Formula, Space group, Functional, Result
ZnAlSbSe, "R3m, No. 160", r2SCAN meta-GGA, cell volume (hexagonal axes) 314.8 Å³; number of atoms in the cell 12
La₂Rh₄NiPtB₂, "I4/mmm, No. 139", HSE06 hybrid DFT, cell volume (20 atoms) 303.3 Å³
Sr2RhCoN, P4/mmm, DFT (PBEsol), cell volume 104.1 Å³; number of formula units Z 1; volume per atom 20.82 Å³
copper neptunium fluoride CuNpF₆, "P-1, No. 2", r2SCAN+U, cell volume (Z = 1) 118.6 Å³; volume per atom 14.83 Å³
TaTiW₂Mo₂ intermetallic, "I4/mmm, No. 139", EAM (force field), cell volume (24 atoms) 393.9 Å³
iridium rhodium zinc silicide IrRhZnSi, "F-43m, No. 216", HSE06 hybrid DFT, cell volume (16 atoms) 206.3 Å³
Hf₈CuRuRh₂ intermetallic, "I4/mmm, No. 139", r2SCAN+SOC, cell volume 443.9 Å³; number of atoms in the cell 24; volume per atom 18.50 Å³
LaY₅C₃Se₃, "Cm, No. 8", r2SCAN meta-GGA, cell volume (Z = 2) 504.1 Å³